First-principles data

formula, symmetry, case, method, direction-averaged lattice thermal conductivity κ_lat at 300 K from the HSE06 phonon BTE [W/m-K], "lattice thermal conductivity along the least conductive direction at 300 K (BTE, HSE06) [W/m-K]", "lattice thermal conductivity anisotropy ratio κ_max/κ_min at 300 K (BTE, HSE06)", average phonon broadening relative to mode frequency at 300 K from the BTE with the HSE06 hybrid functional [%], wave-like tunneling fraction of κL at 300 K from the Boltzmann transport equation with HSE06 [%]
SrGeTeO6, "P312, trigonal", temperature: 300, Boltzmann equation in the hybrid HSE06, 10.15, 5.50, 2.27, 1.04, 1.98